At the DFT (r2SCAN) level, the (001) surface plane of Sr2ZnRuO6 in C2/m (terminated by Zn over O) shows a work function of 3.97 eV.
At the DFT (r2SCAN) level, the (111) surface of C15 ZrFe2 in Fd-3m (ending in Zr over Fe) shows a work function of 3.67 eV.
At the r2SCAN+rVV10 level, the (111) surface plane of ZnMn2Te4 in Fd-3m (terminated by half a layer of Mn over Zn) shows a work function of 4.43 eV.
According to r2SCAN+rVV10, the (02-21) surface of AgTe3 in R-3m has a work function of 4.91 eV.
At the DFT (r2SCAN) level, the (01-12) surface plane of BaIr2Cu in R3m (terminated by Ir over BaIr) shows a work function of 4.07 eV.
According to DFT (r2SCAN), the (110) surface plane of HfTi3N4 in Cmmm (terminated by half a layer of Ti over 2 N) has a work function of 3.70 eV.
According to r2SCAN+rVV10, the (013) surface of TaRuSe4 in Pmn21 (ending in Se over Se, TaSe2 (out of Ta2Se2), Se, RuSe, Ta, Se and Ru2Se) has a work function of 5.62 eV.
According to DFT (r2SCAN), the (0001) surface plane of MgRh2SnO6 in R3 (terminated by Rh over 3 O and Mg) has a work function of 5.66 eV.